Calculated properties

r2SCAN+rVV10 gives Ag2SiF7 [C2/c] an elastic constant C11 of 135 GPa, an elastic constant C12 of 50.5 GPa, an elastic constant C13 of 18.1 GPa, an elastic constant C22 of 78.4 GPa, an elastic constant C23 of 33.1 GPa and an elastic constant C33 of 108 GPa. r2SCAN meta-GGA gives Hf2CoAl3 [P63/mmc] an ε2 at 0.5 eV excluding the intraband (Drude) term of 48, an ε2 at 0.75 eV excluding the intraband (Drude) term of 51, an ε2 at 1 eV excluding the intraband (Drude) term of 37, an ε2 at 1.25 eV excluding the intraband (Drude) term of 28, an ε2 at 1.5 eV excluding the intraband (Drude) term of 24 and an ε2 at 2 eV excluding the intraband (Drude) term of 22. r2SCAN meta-GGA gives NpPbBO6 [C2] a formation energy per atom of -2.27 eV/atom. r2SCAN+rVV10 gives the (2 0 -1) surface plane of InGeS3 [C2/m] (outermost layer S, subsurface InS) a γ_surf of 0.20 J/m². r2SCAN meta-GGA predicts that AlZrSc14 [Amm2] has a ⟨q_Bader⟩(Sc) of 0.42 e, a ⟨q_Bader⟩(Zr) of -2.75 e and a ⟨q_Bader⟩(Al) of -2.32 e. r2SCAN meta-GGA gives the (100) surface of ZrCoCu2 [I4/mmm] (7.2 Å film) (remark: doubtful: the cells may be in different spin or electronic states, so their differences needn't come from the stated change) a γ_surf of 2.18 J/m². HSE06 hybrid DFT gives AlHgSI [P3m1] a density of 4.921 g/cm3, an avg. NN distance rNN of 2.732 Å, an a of 3.767 Å, a c-axis lattice parameter of 10.62 Å and a mean distance between the sulfur site and the 3 closest atoms of 2.358 Å. r2SCAN meta-GGA predicts that the (110) surface of CoAsO4 [Imma] (4.0 Å film) has a magnetization M of 0.33 μB per atom. r2SCAN+rVV10 shifted to the HSE06 gap gives C36H42O2 [P-1] a long-wavelength refractive index of 1.85, an electronic contribution to the dielectric constant of 3.43, a n at 589 nm of 1.98, a long-wavelength Δn of 0.397, a double refraction for 589 nm light of 0.594 and a direct absorption edge (α = 1 μm⁻¹) of 2.66 eV. HSE06 hybrid DFT gives Ga2Ni2LaMg [P-3m1] (+0.8% biaxial strain parallel to (0001)) a calculated VBM–CBM gap of 0.00 eV. r2SCAN+rVV10 gives Tl2ReBr2F4 [C2/m] a distance to the convex hull of 41 meV atom⁻¹, a cohesive energy of 3.84 eV/atom, a density of 7.26 g/cm3 and a DFT+SOC formation energy of -1.654 eV/atom. r2SCAN meta-GGA gives the 193Ir nuclear gamma resonance (NGR) spectrum of ZnIr4Ti5 [P4/mmm] a site-averaged isomer shift δIS (rel. to Ir metal) of 1.51 mm/s.